InLaS3 (Pnma, No. 62), 300 K by r²SCAN -> lattice contribution to the thermal conductivity along a within one grain of size 100 nm 1.2 W/m-K, b-axis lattice thermal conductivity of a single 100 nm grain 1.7 W/m-K, phonon thermal conductivity in the c direction inside one 100 nm grain 1.3 W/m-K
SiP2O7 (silicon diphosphate) (P21/c, No. 14), 300 K by r²SCAN -> lattice contribution to the thermal conductivity along a within one grain of size 100 nm 15 W/m-K, b-axis lattice thermal conductivity of a single 100 nm grain 10 W/m-K, phonon thermal conductivity in the c direction inside one 100 nm grain 12 W/m-K